## Mg2Cd2Se3S (P1)
GGA-PBEsol results
mean clamped-ion dielectric constant: 6.134
polarization-averaged long-wavelength refractive index: 2.477